Simulation summary

## L21 VNi2Ga (110) surface, 8.1 Å thick
mBEEF results
work function: 4.69 eV

## GdNi2B2 (gadolinium nickel boride) (space group I4/mmm), (103) facet
DFT (r2SCAN) results
work function: 3.39 eV